First-principles data

r2SCAN's bands fitted to HSE06's (with spin-orbit coupling) run on Na₂UTeO₇ (Ama2) finished: energy gap E_g of the band structure used, at the HSE06+SOC level = 3.63 eV
r2SCAN's bands fitted to HSE06's (with spin-orbit coupling) run on Cu₂ZnGeTe₂S₂ (C2) finished: energy gap E_g of the band structure used, at the HSE06+SOC level = 1.00 eV
r2SCAN's bands fitted to HSE06's (with spin-orbit coupling) run on KBaBi (Pnma), temperature: 600, bands: hse06, carriers: electrons, doping: 19 finished: energy gap E_g of the band structure used, at the HSE06+SOC level = 0.63 eV